Computed values

With MACE-MPA-0 (machine-learned potential), we obtain for Rh2SmSi2 (Fmmm) a cell volume V of 339.0 Å³ and a number of formula units Z of 4.